Calculated properties

At the VASP (PBE+U) level, the carbon impurity in a 400-nanometer Ga$_{19}$In$_{17}$N$_{36}$ film doped to a level of 1 × 10¹⁷ per cubic centimeter shows a level above the valence edge of 0.7989 eV, an open-circuit voltage of 1.29 V and a solar efficiency of 11.1 %.
At the VASP (PBE+U) level, the C impurity in GaN shows a level above the valence edge of 0.8810 eV, a log10 of the hole capture coefficient of -6.81 cm³/s and a radiative electron capture coefficient of 0.485 10⁻¹³ cm³/s.